Simulation summary

1. ordered TaW0.5Mo0.5 (space group P4/mmm): MACE-MPA-0 (machine-learned potential) conventional cell volume (4 atoms) 67.94 Å³
2. Na2SnBi (space group P4/mmm): r²SCAN+rVV10 conventional cell volume 213.2 Å³, number of atoms in the cell 8, volume per atom 26.65 Å³
3. MoSi2N4 (space group P63/mmc): DFT-HSE06 conventional cell volume (14 atoms) 152.3 Å³, volume per atom 10.88 Å³
4. AlCdPd2Sr (space group I-4m2): DFT-HSE06 conventional cell volume 219.0 Å³, number of atoms in the cell 10
5. Nb4CN3 (space group Pmm2): MACE-MPA-0 (machine-learned potential) conventional cell volume 88.66 Å³, number of formula units Z 1
6. Sc6AsPS4 (space group C2/m): SOGGA11 conventional cell volume 445.7 Å³, number of formula units Z 2
7. InSc2YN4 (space group R3m): DFT-PBEsol conventional cell volume (hexagonal axes) 295.1 Å³, number of atoms in the cell 24, volume per atom 12.30 Å³
8. CuKS2 (space group C2/c): DFT-r2SCAN conventional cell volume (Z = 4) 434.1 Å³
9. C2N2Te (space group Cmce): r²SCAN+D3(BJ) conventional cell volume 872.7 Å³, number of formula units Z 8
10. Zr2Hf6N (space group Fm-3m): DFT-r2SCAN conventional cell volume (36 atoms) 731.2 Å³
11. ordered MoSe1.5Te0.5 (space group Pmm2): PBE+D3(BJ) conventional cell volume 250.6 Å³, number of atoms in the cell 12
12. NiCoSi4 (space group P4/mmm): SevenNet-0 (machine-learned potential) conventional cell volume 78.55 Å³, number of formula units Z 1
13. NiCo2Fe3 (space group P4/mmm): DFT-PBE conventional cell volume 69.61 Å³, number of atoms in the cell 6
14. Ni3Sc5 (space group P4/mmm): DFT-PBEsol conventional cell volume 141.4 Å³, number of atoms in the cell 8
15. BiSc3S6 (space group P21/m): DFT-PBEsol conventional cell volume 404.6 Å³, number of formula units Z 2
16. Cd2AgCuBa2S5 (space group Cm): DFT-HSE06 conventional cell volume 529.9 Å³, number of atoms in the cell 22